Computed values

FeIr<sub>4</sub>Ru (Pmmm, orthorhombic) by TASK → total magnetic moment 2.89 μB per formula unit